DFT results

When Ge3 W5 in I4/mcm, #140 is calculated with r²SCAN, the cell volume per atom is 15.3 Å³/atom.

When Fd-3m Si(111) on F-43m GaN(111)A, fit 2 is calculated with r2SCAN+rVV10 with HSE06 band edges, the valence-band offset (film minus the substrate) is 1.21 eV and the conduction-band offset (film minus the substrate) is -0.678 eV. When the interface of GaN with Si is measured, the valence band offset is 1.8 eV (in size) and the conduction band offset is 0.5 eV (in size).

When Ga1 La2 Pd3 Sn4 in P-4m2, #115 is calculated with r²SCAN, the Ga NQCC (absolute value) is 21.6 MHz and the highest NQR transition frequency for Ga is 10.8 MHz.

When Cu4 K1 S3 in P4/mmm, #123 is calculated with r²SCAN, the density of electronic states at εF is 0.42 per eV per atom.

When TiSi2 on a F-terminated diamond(001) substrate is calculated with r²SCAN, the interfacial energy γ is -2.57 J/m².

We ran r²SCAN on a (010)-oriented As2 Cr1 Fe1 surface in Pnnm, #58 (remark: perhaps lowered by a distortion) and found that its specific surface energy is 1.04 J/m².

When In5GaP4Sb2 in Cm is calculated with HSE12s+SOC, the computed largest spacing between adjacent energy levels near the Fermi level is 0.247 eV and the computed energy separation between the highest filled and lowest empty states is 0.247 eV.

We ran r²SCAN on Ba1 F6 In1 in P2/c, #13 and found that its total magnetic moment per atom is 0.00 μ_B/atom.

We ran r²SCAN on BaIrAl3 in Imma and found that its crystallographic density Dx is 6.13 g/cm^3.

When N1 Nb1 Ti3 in Pm-3m, #221 is calculated with r²SCAN, the mean Bader effective charge QB of Ti is 1.05 e, the mean Bader effective charge QB of Nb is -1.19 e and the mean Bader effective charge QB of N is -1.97 e.

When Ag1 In6 La1 in P4/mmm, #123 is calculated with r²SCAN, the La 5d orbital occupancy per atom is 1.9, the normalized first moment of the occupied La 5d projected density of states about EF is -2.11 eV, the La 4f orbital occupancy per atom is 0.2, the normalized first moment of the occupied La 4f projected density of states about EF is -1.01 eV, the Ag 4d orbital occupancy per atom is 9.7 and the normalized first moment of the occupied Ag 4d projected density of states about EF is -5.61 eV.

When Ge2 Pd1 Sr1 in R-3m, #166 is calculated with r²SCAN, the density of electronic states at εF is 0.27 per eV per atom.

When Hf5 Mg1 N6 in C2/m, #12 is calculated with r²SCAN, the density of states at the Fermi level with spin-orbit coupling is 0.23 per eV per atom and the SOC-corrected cohesive energy is 6.88 eV per atom.

We ran GGA-PBEsol on GeSi7C2 in Imm2 and found that its computed energy band gap is 0.00 eV.

We ran r2SCAN+rVV10 with HSE06 band edges on S on Sb's site in Sb2S3 in C2/m (site 4i at 0.13 0 0.49, in the growth that favours it most) and found that its defect formation energy at mid-gap is 1.32 eV.

We ran r²SCAN on the (11-20) surface of HfZr2Co9 in R-3m and found that its specific surface energy is 2.31 J/m².

When electrons in SrZrO3 in Pnma is calculated with HSE06 + SOC, the peak thermoelectric power factor per relaxation time at 300 K for a thermopower magnitude of 100 μV/K or more is 12 ×10¹⁰ W/(m K² s).

When Fe3 O13 P3 Pb1 in P21/m, #11 is calculated with r2SCAN+U, the mean Bader effective charge QB of Pb is 1.56 e, the mean Bader effective charge QB of Fe is 2.01 e, the mean Bader effective charge QB of P is 3.88 e and the mean Bader effective charge QB of O is -1.48 e.

When MoSe2(0001) with a SiO2(101) (P41212) overlayer is calculated with r2SCAN+rVV10, the work per unit area to separate the interface into two free surfaces is 0.345 J/m², the minimum distance across the interface d_min is 2.60 angstrom and the interface dipole Δ is 1.95 eV.

We ran r2SCAN+rVV10 on B1 Cl20 Cs3 Zr7 in R-3c, #167 and found that its formation enthalpy is -2.24 eV per atom.

We ran r2SCAN + SOC on Sc3CrC4 in Immm and found that its orbital magnetic moment of chromium with spins along [1 0 0] is -0.015 Bohr magnetons.

We ran r²SCAN on Mo1 Nb1 Ta14 in Cmmm, #65 and found that its average Bader volume of Ta is 17.9 Å³, its average Bader volume of Nb is 16.6 Å³ and its average Bader volume of Mo is 18.9 Å³.

When the (20-23) surface of NiAs-type MgSe in P63/mmc is calculated with r²SCAN, the specific surface energy is 0.65 J/m².

When a neutral S vacancy in CdAl4Sb4S in R3m (S-rich) is calculated with r2SCAN+rVV10, the defect formation enthalpy ΔHf is 3.45 eV.